Computed values

Li3PO4 in I-42m
functional: PBEsol
unit cell volume (16 atoms): 153.9 Å³

rhombohedral CCa$_2$Si$_3$ in R32, #155
functional: PBE
conventional cell volume (hexagonal axes, 36 atoms): 647.5 Å³